First-principles data

Formula & Space group & Functional & Result \\
\hline
monoclinic GeSi$_{7}$ & C2/m & r²SCAN & volume of the conventional unit cell 652.8 Å³; number of formula units Z 4 \\
FeCoB2 & I-4m2 & GGA-PBE & volume of the conventional unit cell (Z = 4) 127.1 Å³ \\
MgCdCa2O4 & P3m1 & PET-OMat-S (machine-learned potential) & volume of the conventional unit cell 246.7 Å³; number of formula units Z 2 \\
orthorhombic TaAgCs$_{2}$Se$_{4}$ & Fddd & HSE & volume of the conventional unit cell (64 atoms) 2380 Å³; volume per atom 37.19 Å³ \\
trigonal VW$_{3}$Se$_{3}$Te$_{5}$ & P3m1 & r²SCAN+rVV10 & volume of the conventional unit cell 286.3 Å³; number of atoms in the cell 12 \\
orthorhombic Mg$_{2}$SrBaSiGe & Imm2 & r²SCAN & volume of the conventional unit cell (24 atoms) 657.1 Å³ \\
tetragonal CaTeSe$_{2}$ & P4mm & GGA-PBEsol & volume of the conventional unit cell (Z = 1) 106.0 Å³; volume per atom 26.51 Å³ \\
tetragonal Pt$_{3}$TaLa$_{2}$Si$_{4}$ & P$\bar{4}$m2 & r²SCAN & volume of the conventional unit cell 187.5 Å³; number of atoms in the cell 10 \\
hexagonal PtCaO$_{3}$ & P6$_{3}$22 & GGA-PBEsol & volume of the conventional unit cell (Z = 2) 135.7 Å³ \\
tetragonal GaAg$_{2}$Ca$_{3}$ & P4/mmm & HSE & volume of the conventional unit cell 155.2 Å³; number of atoms in the cell 6; volume per atom 25.87 Å³ \\
orthorhombic BeSiAs$_{2}$ & Pna2$_{1}$ & HISS & volume of the conventional unit cell (Z = 4) 298.7 Å³; volume per atom 18.67 Å³ \\
hexagonal Bi$_{2}$In$_{2}$ScAs & P$\bar{6}$m2 & PBE+D3(BJ) & volume of the conventional unit cell (Z = 1) 207.9 Å³ \\
monoclinic MoZr$_{4}$ & C2/m & r²SCAN & volume of the conventional unit cell (Z = 2) 213.9 Å³ \\
InGa3AlP5 & Imm2 & r²SCAN+D4 & volume of the conventional unit cell 422.4 Å³; number of formula units Z 2; volume per atom 21.12 Å³ \\
orthorhombic HfSnSe$_{4}$ & Cmmm & MACE-MPA-0 (machine-learned potential) & volume of the conventional unit cell (Z = 2) 324.9 Å³; volume per atom 27.08 Å³ \\
tetragonal AlGa$_{2}$AgY & I$\bar{4}$m2 & GGA-PBEsol & volume of the conventional unit cell 185.1 Å³; number of formula units Z 2 \\
In6NP5 & P3m1 & r²SCAN & volume of the conventional unit cell 287.9 Å³; number of formula units Z 1 \\
ZrRhAl5 & P4/mmm & rVV10 & volume of the conventional unit cell (Z = 1) 120.8 Å³ \\
MnAuSn & F-43m & r²SCAN & volume of the conventional unit cell (Z = 4) 255.4 Å³ \\
SiO2 & Ibam & GGA-PBEsol & volume of the conventional unit cell (36 atoms) 481.6 Å³ \\
monoclinic Ga$_{2}$Mn$_{3}$O$_{8}$ & C2/m & r²SCAN+U & volume of the conventional unit cell 296.1 Å³; number of atoms in the cell 26 \\
Cs3KNa2Bi2 & P3m1 & r²SCAN+rVV10 & volume of the conventional unit cell (8 atoms) 358.6 Å³ \\
orthorhombic Au$_{2}$Rh$_{6}$Ta & Immm & r²SCAN & volume of the conventional unit cell 268.5 Å³; number of atoms in the cell 18; volume per atom 14.92 Å³ \\
tetragonal VWSi$_{2}$ & P4mm & LAK & volume of the conventional unit cell (4 atoms) 54.46 Å³ \\